DFT results

Calculations on orthorhombic Sc2TeS2 [Immm, no. 71] with HSE06+D3 yield an energy of formation of -1.92 eV per atom.

With r2SCAN+rVV10, we obtain for AgMgPS4 [Pc] an energy of formation of -0.65 eV per atom.